| compound | method | remark | result |
|---|---|---|---|
| amorphous Fe88B12 | r2SCAN | a learned potential made the glass | harmonic heat capacity (100 K) 0.237 J/(g K); harmonic heat capacity (150 K) 0.332 J/(g K); harmonic heat capacity (200 K) 0.386 J/(g K); harmonic heat capacity (250 K) 0.418 J/(g K); harmonic heat capacity (300 K) 0.438 J/(g K); harmonic heat capacity (400 K) 0.461 J/(g K) |
| Se-In-As glass (16 at.% In and 7 at.% As, balance Se) | r²SCAN+rVV10 | a learned potential made the glass | harmonic heat capacity (500 K) 0.291 J/(g K); harmonic heat capacity (600 K) 0.292 J/(g K) |
| Sb-Se-Ge glass (36 at.% Se and 28 at.% Ge, balance Sb) | r²SCAN+rVV10 | a learned potential made the glass | harmonic heat capacity (100 K) 0.199 J/(g K); harmonic heat capacity (150 K) 0.232 J/(g K); harmonic heat capacity (200 K) 0.247 J/(g K); harmonic heat capacity (250 K) 0.254 J/(g K); harmonic heat capacity (300 K) 0.259 J/(g K); harmonic heat capacity (400 K) 0.263 J/(g K) |
| aluminum zinc phosphorus oxide glass (Al0.6Zn0.27P0.13O1.495) | r²SCAN+rVV10 | a learned potential made the glass | harmonic heat capacity (500 K) 0.841 J/(g K); harmonic heat capacity (600 K) 0.884 J/(g K) |